First-principles data

Compound & Space group & Method & Remark & Result \\
\hline
FeTe2O5Br & P21/c, monoclinic & revPBE+D3 & D3 may have made this false & conventional cell volume (72 atoms) 1203 Å³ \\
CsRhF4 & P-1, triclinic & r2SCAN & - & conventional cell volume (Z = 2) 219.7 Å³; volume per atom 18.31 Å³ \\
Al2PAs & P3m1, trigonal & PBE & - & conventional cell volume 88.52 Å³; number of formula units Z 1 \\
Ca3Zn5O8 & P3m1, trigonal & r²SCAN+rVV10 & - & conventional cell volume (16 atoms) 218.7 Å³ \\
In4Al2NP5 & Pm, monoclinic & GFN1-xTB (tight binding) & - & conventional cell volume 276.5 Å³; number of formula units Z 1 \\
defect chalcopyrite zinc gallium telluride & - & LDA & - & conventional cell volume (Z = 2) 398.1 Å³ \\
AlInN2 & Cmmm & PET-OMat-S (machine-learned potential) & - & conventional cell volume 345.8 Å³; number of formula units Z 8 \\
Hf4ZnGeC2 & P-6m2, hexagonal & optB86b-vdW & - & conventional cell volume 128.2 Å³; number of atoms in the cell 8 \\
RbNa2CrO4 & P21/m, monoclinic & r²SCAN+U & - & conventional cell volume 251.2 Å³; number of atoms in the cell 16 \\
AsSbSeTe2 & Imm2, orthorhombic & PET-MAD-S 1.6 (machine-learned potential) & - & conventional cell volume 564.6 Å³; number of formula units Z 4 \\
Ba2LiO2F & R-3m & r²SCAN+rVV10 & - & conventional cell volume (hexagonal axes, Z = 3) 380.4 Å³; volume per atom 21.13 Å³ \\
BaZnOTe & P3m1, trigonal & LDA & - & conventional cell volume (4 atoms) 96.14 Å³ \\